{"formula": "cubic PbIrLiH₆", "sg": "F-43m", "xc": "r²SCAN", "density ρ [g/cm³]": 7.03, "decomposition energy ΔE_d (compound minus competing phases) [meV per atom]": 9, "E_coh [eV per atom]": 3.03}
{"formula": "TaS2", "case": "sheet, two layers, turned 180°, S over Ta", "xc": "r²SCAN", "electronic density of states near the Fermi level (within about 0.2 eV) [states/eV per atom]": 0.727}